DFT results

## Zn7S2Se2Te3 (R3m)
DFT-HSE06 results
unit cell volume (hexagonal axes): 1036 Å³
number of atoms in the cell: 42
volume per atom: 24.66 Å³

## Ca3MgSb2N6 (C2/m)
r2SCAN+rVV10 results
unit cell volume (24 atoms): 300.2 Å³

## Au8GaSc2 (Immm, No. 71)
DFT-r2SCAN results
unit cell volume (Z = 2): 398.9 Å³

## CdMgTe4Zn2 (Cm, No. 8)
PBE+D3(BJ) results
unit cell volume: 500.4 Å³
number of formula units Z: 2

## Ag2NiSn (Pmn21)
PET-OMat-S (machine-learned potential) results
unit cell volume (Z = 2): 136.0 Å³

## terbium iron garnet (Fe5O12Tb3)
B3LYP results
unit cell volume: 1955 Å³
number of formula units Z: 8

## AlCuNbNi (P-6m2, No. 187)
vdW-DF3-opt1 results
unit cell volume: 109.3 Å³
number of formula units Z: 2

## CrF6Li (R-3, No. 148)
r2SCAN+U results
unit cell volume (hexagonal axes, Z = 3): 278.2 Å³

## I5LiNaRb3 (Imm2, No. 44)
DFT-PBEsol results
unit cell volume (20 atoms): 771.0 Å³
volume per atom: 38.55 Å³

## Ir4Ga3Al (Im-3m)
DFT-r2SCAN results
unit cell volume: 219.8 Å³
number of atoms in the cell: 16

## CsMgP (P4/nmm, No. 129)
DFT (LDA) results
unit cell volume: 162.8 Å³
number of formula units Z: 2

## Ag3Sc2 (I4/mmm, No. 139)
r2SCAN-L results
unit cell volume: 194.0 Å³
number of formula units Z: 2

## BeAl15Hf7VO40 (P1)
r2SCAN0 results
unit cell volume: 696.3 Å³
number of formula units Z: 1

## GaN4Sc2Y (P4/mmm, No. 123)
DFT-PBE results
unit cell volume (Z = 1): 96.83 Å³

## rutile ZnF2 (P42/mnm)
DFT-PBE results
unit cell volume: 73.19 Å³
number of formula units Z: 2

## CrCu16Mg7Sn8Te32 (I222, No. 23)
r2SCAN+rVV10 results
unit cell volume (Z = 2): 3764 Å³
volume per atom: 29.41 Å³